Computed values

Task: estimate the HSE06 result for K3ZnH5 in I4/mcm.
Answer: calculated band gap 4.81 eV

Task: estimate the r2SCAN result for trigonal cadmium iodate in P3, no. 143.
Answer: density 5.34 g/cm³ and cohesive energy 2.87 eV/atom
Experimentally, Cd(IO3)2 (phase not stated) has a density of 6.43 g/cm³ (298 K).

Task: estimate the LDA result for a freestanding sheet of α-germanium monoselenide in Pnma, no. 62 (2L) (remark: doubtful).
Answer: cleavage energy 0.42 J/m2

Task: estimate the r2SCAN+U result for cubic Na2WTcO6 in Fm-3m, no. 225.
Answer: net magnetic moment 0.00 μB/atom

Q: What does PBEsol give for γ-titanium aluminide in P4/mmm, no. 123 (at 10 gigapascals)?
A: The lowest optical phonon at the zone centre (negative if imaginary) is 298.2 cm⁻¹, the resistivity from phonons at 300 K (in the basal plane) is 14.56 μΩ cm, the resistivity from phonons at 300 K (along c) is 27.26 μΩ cm, the electron-phonon coupling constant λ is 0.437 and the electrons' mean free path at 300 K is 5.526 nm.
In experiments on TiAl (phase not stated) at ambient pressure, the resistivity is 48.5 μΩ cm (fused sample).

Task: estimate the HSE06 result for rhombohedral zinc cyanamide in R-3m, no. 166.
Answer: formation energy -0.01 eV/atom

Task: estimate the r2SCAN result for SnGe4Si in I-4m2.
Answer: formation energy 0.05 eV/atom

Q: What does PET-OMAD give for monoclinic palladium diphosphide in C2/c, no. 15?
A: The rise of pressure for each kelvin at fixed volume and 300 K by a learned potential is 1.85 MPa/K.